Simulation summary

## Cu₃PdZr₄ (1 1 0) (Cm)
DFT (r2SCAN) results
specific surface energy: 1.7 J/m^2

## Ta₃Tc (1 1 4) (P4/mmm)
DFT (r2SCAN) results
specific surface energy: 3.2 J/m^2

## Co₂HgS₄ (1 0 0) (Fd3̄m), no spin
r2SCAN+rVV10 results
remark: may be polar
specific surface energy: 1.0 J/m^2

## CsCl-type MgRh (Pm-3m), (110) surface, ending in MgRh over MgRh
DFT (r2SCAN) results
specific surface energy: 1.7 J/m^2

## ClI₃Nb (3 1 1̄) (C2/m)
r2SCAN+rVV10 results
specific surface energy: 0.1 J/m^2

## PRu₂ (2 1 1) (Fm3̄m)
DFT (r2SCAN) results
specific surface energy: 2.0 J/m^2

## HfTc2Sb (Fm-3m), (331) surface
r2SCAN+rVV10 results
specific surface energy: 2.5 J/m^2

## Pb4S2SeTe (R-3m), (10-10) surface, 5.0 Å film
SOGGA results
remark: doubtful: it includes the strain energy of another functional's geometry
specific surface energy: 0.4 J/m^2

## Fe5Al6 (Immm), (100) surface, ending in Fe5Al6 over Fe5Al6
DFT (r2SCAN) results
specific surface energy: 1.7 J/m^2

## o-BFe₃ (2 1 0)
DFT (r2SCAN) results
specific surface energy: 2.9 J/m^2

## P₃Pd₂Sr₃ (112̄1) (P6̄2m)
DFT (r2SCAN) results
specific surface energy: 0.8 J/m^2

## Ca₂O₈Sn₃ (1 0 0) (C2/m)
DFT (r2SCAN) results
specific surface energy: 0.8 J/m^2

## C₃MoZr₂ (101̄1) (P6₃/mmc)
DFT (r2SCAN) results
specific surface energy: 2.7 J/m^2

## AsSbSiZn (2 2 3̄) (Cc)
DFT (r2SCAN) results
remark: may be polar
specific surface energy: 0.7 J/m^2

## IrRh₃Sc₄ (1 0 0) (I4/mmm)
DFT (r2SCAN) results
specific surface energy: 1.9 J/m^2

## Sc₅Sn (6 2 1) (Cmcm)
DFT (r2SCAN) results
specific surface energy: 1.2 J/m^2